Calculated properties

With r2SCAN, we obtain for HfCu2Ga2 (space group P4/nmm) a field gradient Vzz (Hf) of 15.4 ×10²¹ V/m², a field gradient's asymmetry (Hf) of 0.00, a quadrupole coupling size (Hf) of 1257 MHz and a highest NQR line (Hf) of 269 MHz.
With r2SCAN, we obtain for hexagonal Ti$_{4}$AlC$_{2}$Se (space group P$\bar{6}$m2) a field gradient Vzz (Se) of 6.69 ×10²¹ V/m² and a field gradient's asymmetry (Se) of 0.00.
With r2SCAN+rVV10, we obtain for hexagonal cesium rhodium bromide Cs$_{3}$Rh$_{2}$Br$_{9}$ (space group P6$_{3}$/mmc) a field gradient Vzz (Rh) of -0.81 ×10²¹ V/m² and a field gradient's asymmetry (Rh) of 0.00.
Calculations on rhombohedral lithium thallium strontium bromide LiTlSr$_{2}$Br$_{6}$ (space group R3) with r2SCAN+rVV10 yield a field gradient Vzz (Li) of 0.00 ×10²¹ V/m², a field gradient Vzz (Tl) of 4.72 ×10²¹ V/m² and a field gradient's asymmetry (Tl) of 0.00.
With r2SCAN+rVV10, we obtain for rhombohedral Ca$_{12}$P$_{6}$N (space group R$\bar{3}$) a field gradient Vzz (P) of -1.98 ×10²¹ V/m², a field gradient Vzz (N) of 1.32 ×10²¹ V/m², a field gradient's asymmetry (N) of 0.00, a quadrupole coupling size (N) of 0.654 MHz and a highest NQR line (N) of 0.490 MHz.
Calculations on Rb2PuHCl6 (space group P-1) with r2SCAN+U yield a field gradient Vzz (Rb) of -1.12 ×10²¹ V/m², a field gradient's asymmetry (Rb) of 0.59, a quadrupole coupling size (Rb) of 3.61 MHz, a highest NQR line (Rb) of 1.91 MHz, a field gradient Vzz (H) of 0.62 ×10²¹ V/m² and a field gradient's asymmetry (H) of 0.02.
With r2SCAN+rVV10, we obtain for C14H12N6O6Zn (space group P21/c) a field gradient Vzz (Zn) of -4.96 ×10²¹ V/m², a field gradient's asymmetry (Zn) of 0.50, a quadrupole coupling size (Zn) of 14.6 MHz and a highest NQR line (Zn) of 4.20 MHz.
With r2SCAN, we obtain for monoclinic Ni$_{3}$SiS$_{4}$ (space group C2) a field gradient Vzz (Si) of -0.18 ×10²¹ V/m² and a field gradient's asymmetry (Si) of 0.27.
Calculations on tetragonal iron vanadium oxide FeVO$_{4}$ (space group I$\bar{4}$) with r2SCAN+U yield a field gradient Vzz (Fe) of -0.013 ×10²¹ V/m², a field gradient's asymmetry (Fe) of 0.00, a field gradient Vzz (V) of -0.162 ×10²¹ V/m², a field gradient's asymmetry (V) of 0.00, a quadrupole coupling size (V) of 0.204 MHz and a highest NQR line (V) of 0.044 MHz.
With r2SCAN, we obtain for SrPtZn2 (space group R-3m) a field gradient Vzz (Sr) of -4.20 ×10²¹ V/m², a field gradient's asymmetry (Sr) of 0.00, a quadrupole coupling size (Sr) of 31.0 MHz, a highest NQR line (Sr) of 5.17 MHz, a field gradient Vzz (Zn) of 10.0 ×10²¹ V/m² and a field gradient's asymmetry (Zn) of 0.00.
Calculations on NH6PO4 (space group I-42d) with r2SCAN yield a field gradient Vzz (N) of -0.142 ×10²¹ V/m², a field gradient's asymmetry (N) of 0.00, a quadrupole coupling size (N) of 0.070 MHz, a highest NQR line (N) of 0.053 MHz, a field gradient Vzz (P) of 0.73 ×10²¹ V/m² and a field gradient's asymmetry (P) of 0.00.
Calculations on hexagonal yttrium copper gold oxide Y$_{2}$CuAuO$_{4}$ (space group P$\bar{6}$m2) with r2SCAN yield a field gradient Vzz (Y) of 12.5 ×10²¹ V/m², a field gradient's asymmetry (Y) of 0.00, a field gradient Vzz (Cu) of -9.07 ×10²¹ V/m², a field gradient's asymmetry (Cu) of 0.00, a quadrupole coupling size (Cu) of 48.2 MHz and a highest NQR line (Cu) of 24.1 MHz.
Calculations on tetragonal zirconium selenide Zr$_{3}$Se (space group P4$_{2}$/n) with r2SCAN yield a field gradient Vzz (Se) of -1.95 ×10²¹ V/m² and a field gradient's asymmetry (Se) of 0.63.
Calculations on monoclinic CuAgAu intermetallic (space group P2$_{1}$/m) with r2SCAN yield a field gradient Vzz (Cu) of 1.62 ×10²¹ V/m², a field gradient's asymmetry (Cu) of 0.13, a quadrupole coupling size (Cu) of 8.62 MHz, a highest NQR line (Cu) of 4.32 MHz and a field gradient Vzz (Ag) of 1.12 ×10²¹ V/m².
Calculations on tetragonal calcium tantalum platinum germanide Ca$_{2}$TaPt$_{3}$Ge$_{4}$ (space group P$\bar{4}$m2) with r2SCAN yield a field gradient Vzz (Ca) of 0.97 ×10²¹ V/m², a field gradient's asymmetry (Ca) of 0.66, a quadrupole coupling size (Ca) of 0.956 MHz, a highest NQR line (Ca) of 0.195 MHz and a field gradient's asymmetry (Ta) of 0.00.
With r2SCAN, we obtain for tetragonal strontium platinum aluminum germanide Sr$_{2}$Pt$_{3}$AlGe$_{4}$ (space group P$\bar{4}$m2) a field gradient Vzz (Sr) of 2.60 ×10²¹ V/m², a field gradient's asymmetry (Sr) of 0.49, a quadrupole coupling size (Sr) of 19.2 MHz, a highest NQR line (Sr) of 3.13 MHz, a field gradient Vzz (Al) of -1.64 ×10²¹ V/m² and a field gradient's asymmetry (Al) of 0.00.
Calculations on trigonal K$_{2}$Pa(PO$_{4}$)$_{2}$ (space group P$\bar{3}$) with r2SCAN yield a field gradient Vzz (K) of -2.64 ×10²¹ V/m², a field gradient's asymmetry (K) of 0.00, a quadrupole coupling size (K) of 3.85 MHz, a highest NQR line (K) of 1.92 MHz, a field gradient Vzz (P) of -2.78 ×10²¹ V/m² and a field gradient's asymmetry (P) of 0.00.
With r2SCAN, we obtain for LaNiSb3 (space group Pbcm) a field gradient Vzz (Ni) of 1.31 ×10²¹ V/m², a field gradient's asymmetry (Ni) of 0.91, a quadrupole coupling size (Ni) of 5.12 MHz and a highest NQR line (Ni) of 2.89 MHz.
Calculations on rhombohedral Pd$_{12}$Au$_{6}$Al intermetallic (space group R$\bar{3}$) with r2SCAN yield a field gradient Vzz (Al) of -0.11 ×10²¹ V/m², a field gradient's asymmetry (Al) of 0.00, a quadrupole coupling size (Al) of 0.378 MHz and a highest NQR line (Al) of 0.113 MHz.
With r2SCAN, we obtain for monoclinic calcium zinc platinum oxide Ca$_{2}$ZnPtO$_{6}$ (space group P2$_{1}$/c) a field gradient Vzz (Ca) of -2.23 ×10²¹ V/m², a field gradient's asymmetry (Ca) of 0.29, a quadrupole coupling size (Ca) of 2.20 MHz, a highest NQR line (Ca) of 0.467 MHz, a field gradient Vzz (Zn) of -1.81 ×10²¹ V/m² and a field gradient's asymmetry (Zn) of 0.50.
Calculations on hexagonal BaSnAsO (space group P6$_{3}$mc) with r2SCAN+rVV10 yield a field gradient Vzz (As) of -23.2 ×10²¹ V/m², a field gradient's asymmetry (As) of 0.00, a quadrupole coupling size (As) of 174 MHz, a highest NQR line (As) of 87.2 MHz, a field gradient Vzz (O) of 7.33 ×10²¹ V/m² and a field gradient's asymmetry (O) of 0.00.
Calculations on monoclinic BiMoO$_{4}$Cl (space group C2/m) with r2SCAN yield a field gradient Vzz (Bi) of -16.3 ×10²¹ V/m², a field gradient's asymmetry (Bi) of 0.46, a quadrupole coupling size (Bi) of 166 MHz, a highest NQR line (Bi) of 27.2 MHz, a field gradient Vzz (Mo) of 2.72 ×10²¹ V/m² and a field gradient's asymmetry (Mo) of 0.76.
With r2SCAN, we obtain for orthorhombic strontium calcium indium germanide SrCa$_{2}$In$_{2}$Ge (space group Cmcm) a field gradient Vzz (Sr) of 1.35 ×10²¹ V/m², a field gradient's asymmetry (Sr) of 0.76, a quadrupole coupling size (Sr) of 9.94 MHz, a highest NQR line (Sr) of 1.58 MHz, a field gradient Vzz (Ca) of 0.70 ×10²¹ V/m² and a field gradient's asymmetry (Ca) of 0.29.
Calculations on LaFeAl11 (space group C2/m) with r2SCAN yield a field gradient Vzz (La) of -3.40 ×10²¹ V/m², a field gradient's asymmetry (La) of 0.23, a quadrupole coupling size (La) of 16.9 MHz, a highest NQR line (La) of 3.61 MHz, a field gradient Vzz (Fe) of 1.43 ×10²¹ V/m² and a field gradient's asymmetry (Fe) of 0.33.
Calculations on monoclinic barium yttrium neptunium oxide Ba$_{4}$YNp$_{3}$O$_{12}$ (space group C2/m) with r2SCAN+U yield a field gradient Vzz (Y) of 6.48 ×10²¹ V/m² and a field gradient's asymmetry (Y) of 0.05.
Calculations on Zr3Ti2Si3 (space group P63/mcm) with r2SCAN yield a field gradient Vzz (Zr) of -5.39 ×10²¹ V/m², a field gradient's asymmetry (Zr) of 0.61, a quadrupole coupling size (Zr) of 23.0 MHz, a highest NQR line (Zr) of 6.48 MHz, a field gradient Vzz (Ti) of -0.40 ×10²¹ V/m² and a field gradient's asymmetry (Ti) of 0.00.
With r2SCAN, we obtain for orthorhombic Ta$_{14}$NbIr intermetallic (space group Cmmm) a field gradient Vzz (Nb) of 7.92 ×10²¹ V/m², a field gradient's asymmetry (Nb) of 0.42, a quadrupole coupling size (Nb) of 61.3 MHz and a highest NQR line (Nb) of 10.1 MHz.
Calculations on orthorhombic AgAu$_{4}$In intermetallic (space group Cmmm) with r2SCAN yield a field gradient Vzz (Ag) of -2.52 ×10²¹ V/m², a field gradient's asymmetry (Ag) of 0.24, a field gradient Vzz (In) of -1.45 ×10²¹ V/m², a field gradient's asymmetry (In) of 0.42, a quadrupole coupling size (In) of 27.0 MHz and a highest NQR line (In) of 4.43 MHz.
Calculations on tetragonal Fe$_{2}$AuAl intermetallic (space group P4mm) with r2SCAN yield a field gradient Vzz (Al) of -0.64 ×10²¹ V/m², a field gradient's asymmetry (Al) of 0.00, a quadrupole coupling size (Al) of 2.25 MHz and a highest NQR line (Al) of 0.676 MHz.
With r2SCAN+U, we obtain for orthorhombic Cu(PF$_{6}$)F (space group Imma) a field gradient Vzz (Cu) of 23.3 ×10²¹ V/m², a field gradient's asymmetry (Cu) of 0.06, a quadrupole coupling size (Cu) of 124 MHz, a highest NQR line (Cu) of 62.0 MHz, a field gradient Vzz (P) of -3.94 ×10²¹ V/m² and a field gradient's asymmetry (P) of 0.08.
Calculations on trigonal rubidium mercury uranium chloride RbHgUCl$_{6}$ (space group P$\bar{3}$1c) with r2SCAN+rVV10 yield a field gradient Vzz (Rb) of 1.97 ×10²¹ V/m², a field gradient's asymmetry (Rb) of 0.00, a quadrupole coupling size (Rb) of 6.37 MHz, a highest NQR line (Rb) of 3.18 MHz, a field gradient Vzz (Cl) of 4.57 ×10²¹ V/m² and a field gradient's asymmetry (Cl) of 0.38.
Calculations on monoclinic titanium cobalt arsenide Ti$_{2}$CoAs (space group P2$_{1}$/m) with r2SCAN yield a field gradient Vzz (Co) of -3.02 ×10²¹ V/m², a field gradient's asymmetry (Co) of 0.07, a quadrupole coupling size (Co) of 30.6 MHz, a highest NQR line (Co) of 6.56 MHz, a field gradient Vzz (As) of 1.75 ×10²¹ V/m² and a field gradient's asymmetry (As) of 0.57.